Simulation summary

Formula  Space group  Theory  Result
C₁₈H₁₅ClN₂  P1̄  r²SCAN+rVV10  Cl 3p orbital occupancy per atom 5.1; normalized first moment of the occupied Cl 3p projected density of states about the VBM -3.33 eV
Li₃Y₃TiS₈  R3̄m  r²SCAN  Y 4d orbital occupancy per atom 1.8; Ti 3d orbital occupancy per atom 2.5; S 3p orbital occupancy per atom 4.8; normalized first moment of the occupied S 3p projected density of states about the VBM -1.95 eV
Ba₃LaY₂Cu₆O₁₄  Fmm2  r²SCAN  Y 4d orbital occupancy per atom 1.2; occupied Y 4d band center relative to the Fermi level -3.95 eV; Cu 3d orbital occupancy per atom 9.2; occupied Cu 3d band center relative to the Fermi level -2.94 eV; O 2p orbital occupancy per atom 5.1; occupied O 2p band center relative to the Fermi level -3.17 eV
C18H20O8P2Pb  C2  r²SCAN+rVV10  C 2p orbital occupancy per atom 2.9; normalized first moment of the occupied C 2p projected density of states about the VBM -4.16 eV; P 3p orbital occupancy per atom 1.6; normalized first moment of the occupied P 3p projected density of states about the VBM -5.12 eV; O 2p orbital occupancy per atom 4.8; normalized first moment of the occupied O 2p projected density of states about the VBM -3.03 eV
C₁₆H₂₄Br₂N₄O₂S₂  P1̄  r²SCAN+rVV10  C 2p orbital occupancy per atom 2.7; normalized first moment of the occupied C 2p projected density of states about the VBM -5.28 eV; H 1s orbital occupancy per atom 0.6; normalized first moment of the occupied H 1s projected density of states about the VBM -6.16 eV; O 2p orbital occupancy per atom 5.0; normalized first moment of the occupied O 2p projected density of states about the VBM -4.74 eV
CoPaUS₄  P1̄  r²SCAN  Co 3d orbital occupancy per atom 7.7; normalized first moment of the occupied Co 3d projected density of states about the VBM -2.40 eV; Pa 6d orbital occupancy per atom 2.6; Pa 5f orbital occupancy per atom 1.8; normalized first moment of the occupied Pa 5f projected density of states about the VBM -1.65 eV; U 6d orbital occupancy per atom 2.2
La₂ScRh₃As₄  P4̄m2  r²SCAN  La 5d orbital occupancy per atom 2.1; occupied La 5d band center relative to the Fermi level -2.78 eV; La 4f orbital occupancy per atom 0.2; occupied La 4f band center relative to the Fermi level -1.76 eV; Sc 3d orbital occupancy per atom 1.8; occupied Sc 3d band center relative to the Fermi level -2.17 eV
Sc₃Pd₄Ge₂Si₂  Immm  r²SCAN  Sc 3d orbital occupancy per atom 1.8; occupied Sc 3d band center relative to the Fermi level -2.17 eV; Pd 4d orbital occupancy per atom 9.2; occupied Pd 4d band center relative to the Fermi level -4.03 eV; Ge 4s orbital occupancy per atom 1.4; occupied Ge 4s band center relative to the Fermi level -9.00 eV